DFT results

formula; symmetry; functional; result
tetragonal Ru-Rh compound RuRh5; P4/mmm; r2SCAN; "distance to the convex hull 10 meV atom⁻¹; cohesive energy 5.58 eV/atom; DOS(E_F) 1.14 per eV per atom; γ_bare 16.14 mJ/(mol K²); crystal density 12.45 g cm⁻³"
monoclinic NaCuSbTe3; P21/m; r2SCAN+rVV10; "distance to the convex hull 46 meV atom⁻¹; cohesive energy 2.93 eV/atom; DOS(E_F) 0.40 per eV per atom; γ_bare 5.64 mJ/(mol K²); crystal density 5.68 g cm⁻³; energy of formation including the spin-orbit interaction -0.329 eV/atom"
HfTi2C3; P-3m1; r2SCAN; "distance to the convex hull 43 meV atom⁻¹; cohesive energy 7.40 eV/atom; DOS(E_F) 0.13 per eV per atom; γ_bare 1.86 mJ/(mol K²); crystal density 7.85 g cm⁻³; energy of formation including the spin-orbit interaction -0.973 eV/atom"
Sc2Mo3Si4; P21/c; r2SCAN; "distance to the convex hull 13 meV atom⁻¹; cohesive energy 5.58 eV/atom; DOS(E_F) 0.30 per eV per atom; γ_bare 6.48 mJ/(mol K²); crystal density 5.81 g cm⁻³"
hexagonal strontium aluminum silicide Sr5Al5Si; P-6m2; r2SCAN; "distance to the convex hull 33 meV atom⁻¹; cohesive energy 3.18 eV/atom; DOS(E_F) 0.36 per eV per atom; γ_bare 9.5 mJ/(mol K²); crystal density 3.25 g cm⁻³"
SrCeCuSe4; P21/m; r2SCAN+rVV10; "distance to the convex hull 8 meV atom⁻¹; cohesive energy 4.58 eV/atom; DOS(E_F) 0.52 per eV per atom; γ_bare 8.54 mJ/(mol K²); crystal density 5.89 g cm⁻³"
tetragonal Mg-Rh-Ga compound Mg4RhGa; I4/mcm; r2SCAN; "distance to the convex hull 66 meV atom⁻¹; cohesive energy 2.82 eV/atom; DOS(E_F) 0.33 per eV per atom; γ_bare 4.68 mJ/(mol K²); crystal density 3.89 g cm⁻³"
tetragonal nickel iron silicide Ni2FeSi; P4/mmm; r2SCAN; "distance to the convex hull 84 meV atom⁻¹; cohesive energy 4.98 eV/atom; DOS(E_F) 0.35 per eV per atom; γ_bare 3.32 mJ/(mol K²); crystal density 7.72 g cm⁻³"
Sr3Pt2Ga3; Cmcm; r2SCAN; "distance to the convex hull 27 meV atom⁻¹; cohesive energy 3.95 eV/atom; DOS(E_F) 0.51 per eV per atom; γ_bare 9.60 mJ/(mol K²); crystal density 7.21 g cm⁻³; energy of formation including the spin-orbit interaction -0.779 eV/atom"
tetragonal Ni-Cu-Sn compound Ni9CuSn2; P4/mmm; r2SCAN; "distance to the convex hull 45 meV atom⁻¹; cohesive energy 4.40 eV/atom; DOS(E_F) 0.84 per eV per atom; γ_bare 23.8 mJ/(mol K²); crystal density 9.59 g cm⁻³; energy of formation including the spin-orbit interaction -0.044 eV/atom"
MgIr2Sn2; Pmmn; r2SCAN; "distance to the convex hull 1 meV atom⁻¹; cohesive energy 4.87 eV/atom; DOS(E_F) 0.40 per eV per atom; γ_bare 4.65 mJ/(mol K²); crystal density 11.41 g cm⁻³; energy of formation including the spin-orbit interaction -0.347 eV/atom"
tetragonal Ti-Ag-In compound Ti4AgIn5; P4/mmm; r2SCAN; "distance to the convex hull 27 meV atom⁻¹; cohesive energy 3.57 eV/atom; DOS(E_F) 0.58 per eV per atom; γ_bare 13.6 mJ/(mol K²); crystal density 7.54 g cm⁻³"